* SnGe3S8 (C2/m): r2SCAN+D3(BJ) ΔEf -0.40 eV per atom
* MoTe2Se2Br (P-1, #2): r2SCAN+rVV10 ΔEf -0.42 eV per atom
* MgTiN2 (R-3m): PBEsol atomic volume 9.7 Å³ per atom
* Sc3AsSe2 (Immm, #71): r²SCAN F_vib(50 K) 31 meV atom⁻¹, F_vib(100 K) 28 meV atom⁻¹, F_vib(200 K) 11 meV atom⁻¹, F_vib(298 K) -18 meV atom⁻¹, F_vib(600 K) -147 meV atom⁻¹, F_vib(1000 K) -379 meV atom⁻¹
* Ba6Ge3B4N4 (Pm, #6): r2SCAN+rVV10 magnetic moment 0.00 μB per atom
* MnVTa2 (P4/mmm, #123): r²SCAN calculated band gap 0.00 eV
* Ba4Au3Si20 (Pm-3n): r²SCAN F_vib(50 K) 44 meV atom⁻¹, F_vib(100 K) 40 meV atom⁻¹, F_vib(200 K) 25 meV atom⁻¹, F_vib(298 K) 0.0 meV atom⁻¹, F_vib(600 K) -117 meV atom⁻¹, F_vib(1000 K) -329 meV atom⁻¹
* BeCu2GeS4 (I-42m, #121): r²SCAN maximum longitudinal piezoelectric coefficient e33* 0.08 C/m², maximum d33 over all directions 0.7 pC/N, largest shear piezoelectric modulus d 1.3 pC/N, unsigned hydrostatic piezo coefficient dh 0.0 pC/N, maximum g33 over all directions 7.5 mV m/N, maximum k_t² 0.0 %